Calculated properties

compound, space group, system, functional, remark, result
a-Zr₀.₅₁Hf₀.₂₉Lu₀.₁₂Ti₀.₀₈O₁.₉₄, -, -, r2SCAN+rVV10, a learned potential made the glass, isochoric specific heat capacity from harmonic phonons at 500 K 0.427 kJ/(kg K); isochoric specific heat capacity from harmonic phonons at 600 K 0.441 kJ/(kg K)
monoclinic Pt₃Si(110)/cubic BaO(100) interface, -, -, r2SCAN+rVV10, this method failed a lab check: work of separation, separation work 1.34 J m-2
orthorhombic Ba₂Ag₃In₂, "Cmcm, no. 63", -, DFT-r2SCAN, -, E_form -0.36 eV/atom
monoclinic MnSiO₃, "C2/c, no. 15", -, r2SCAN+U, -, bulk/shear modulus ratio 2.00; P-wave velocity VP 6.43 km/s; shear sound velocity 3.52 km/s; average acoustic velocity 3.92 km/s; Debye temperature 516 K; amorphous limit of the lattice thermal conductivity 1.5 W/(m K)
Zn4CoO5, P3m1, "(11-20) surface, ending in Zn4CoO5 over Zn4CoO5, pattern: 2 of 2 that end so", r2SCAN+U, -, specific surface energy 1.20 J m-2
orthorhombic La₆In₅Al, "Immm, no. 71", -, DFT-r2SCAN, -, spectral extent of optical hyperbolicity 0.00 eV; mean imaginary part of the interband dielectric function from 800 to 2500 nm 39
Sc3Mn2Co7, R-3m, -, DFT-r2SCAN, -, average Bader volume of Sc 10.9 Å^3; average Bader volume of Mn 13.5 Å^3; average Bader volume of Co 15.1 Å^3
rhombohedral Bi₂Se₂S, "R3m, no. 160", -, r2SCAN+rVV10, -, Bi 6s PDOS per atom integrated over occupied states 2.0; barycentre of the filled part of the Bi 6s band referenced to the valence band edge Ev -10.29 eV; Bi 6p PDOS per atom integrated over occupied states 2.3; Se 4p PDOS per atom integrated over occupied states 4.5; barycentre of the filled part of the Se 4p band referenced to the valence band edge Ev -2.29 eV; S 3p PDOS per atom integrated over occupied states 4.6
amorphous Si48H28C18N6 at 1.951 g/cm³, -, -, r2SCAN+rVV10, a learned potential made the glass; the alloy has partly unmixed; this method failed its lab check; its conductivities tend to be low, κAF at 100 K 0.283 W/(m K); κAF at 150 K 0.385 W/(m K); κAF at 200 K 0.449 W/(m K); κAF at 250 K 0.490 W/(m K); κAF at 400 K 0.551 W/(m K); κAF at 500 K 0.569 W/(m K)
orthorhombic CaPt₅B₂, "Immm, no. 71", -, DFT-r2SCAN, -, spectral extent of optical hyperbolicity 0.00 eV; mean imaginary part of the interband dielectric function from 800 to 2500 nm 26
AgCuBr2, Cm, -, r2SCAN+rVV10, -, electron effective mass parallel to the layers 0.42 mₑ; electron density-of-states effective mass 0.37 mₑ; effective density of states at the conduction band edge at 300 K 5.7e+18 per cm³; energy of the next conduction band above the lowest one 2.35 eV; effective mass (holes) 1.7 mₑ; in-plane mh* 1.3 mₑ
Sr3CaBi2O9, P-1, -, DFT-r2SCAN, -, linear pressure coefficient of Eg 38.4 meV/GPa; calculated band gap volume deformation potential -4.25 eV; calculated logarithmic volume derivative of the minimum direct bandgap -4.37 eV; modulus of hydrostatic compression 111 GPa
delafossite LaCuO₂, "R3̄m, no. 166", O self-interstitial, DFT-HSE06, -, (0/−) acceptor level above the valence band 1.84 eV; (0/−) acceptor level below the conduction band 2.03 eV; (−/2−) double acceptor level above the valence band 2.50 eV; (−/2−) double acceptor level below the conduction band 1.37 eV
hexagonal Pt₅In, "P6̄2m, no. 189", (0001)-plane biaxial strain: -1.6%, DFT-r2SCAN, without LO-TO splitting, highest Γ-point phonon frequency 182 cm⁻¹
La₂Cu₀.₅Pd₀.₅O₄, "I4/mmm, no. 139", random mixed crystal, DFT-HSE06, -, calculated bandgap energy 1.77 eV
chalcopyrite MgGeP₂, -, electrons in the conduction band, r2SCAN + spin-orbit coupling, -, Seebeck coefficient at 300 K and a carrier concentration of 1e+18 cm⁻³ -508 μV K⁻¹; Seebeck coefficient at 300 K and a carrier concentration of 1e+19 cm⁻³ -315 μV K⁻¹; Seebeck coefficient at 300 K and a carrier concentration of 1e+20 cm⁻³ -141 μV K⁻¹; Seebeck coefficient at 300 K and a carrier concentration of 1e+21 cm⁻³ -44 μV K⁻¹
Ruddlesden-Popper Sr₂SnO₄, "I4/mmm, no. 139", Sb dopant on a Sn site, DD-RSH-CAM, -, (+/−) transition level above the valence band 5.35 eV; (+/−) transition level below the conduction band 0.68 eV
Lu₂MnS₄ thiospinel, -, -, DFT-r2SCAN, -, mean Bader effective charge QB of Lu 2.00 e; mean Bader effective charge QB of Mn 1.29 e; mean Bader effective charge QB of S -1.32 e
tetragonal ScZr₂MgN, "P4/mmm, no. 123", (001)-plane biaxial strain: +2.4%, rSCAN, -, density of states within about 0.2 eV of the Fermi energy 0.479 states/eV per atom; E_strain 16.99 meV atom⁻¹; mean biaxial stress (tension positive) 6.022 GPa
monoclinic Ag₂Ti₄O₉, "C2/m, no. 12", "Ti self-interstitial, reservoirs: phases into which the host would decompose", r2SCAN with HSE06 band edges, further charges may be stable, "E_f(q = +1, EF = E_VBM) 4.81 eV"
NaSn2(PO4)3, R-3c, -, DFT-r2SCAN, has imaginary modes, minimum phonon frequency (negative if imaginary) -42 cm⁻¹; high-frequency edge of the phonon DOS 1267 cm⁻¹; zone-center wavenumber νLO of the highest longitudinal mode 1267 cm⁻¹
Ni3Se4, R-3m, -, TM, -, density of states within about 0.2 eV of the Fermi energy 0.414 states/eV per atom
orthorhombic Ti₃Sn₇O₂₀, "Cmmm, no. 65", -, DFT-r2SCAN, -, electron density-of-states effective mass 1.8 mₑ; effective density of states at the conduction band edge at 300 K 6.2e+19 per cm³; energy of the next conduction band above the lowest one 0.21 eV; effective mass (holes) 1.9 mₑ; hole DOS effective mass 1.7 mₑ; valence-band effective DOS at 300 K 5.5e+19 per cm³
cubic TiCrMn₂, "Fm3̄m, no. 225", -, DFT-r2SCAN, -, net magnetic moment μ 0.24 Bohr magnetons per atom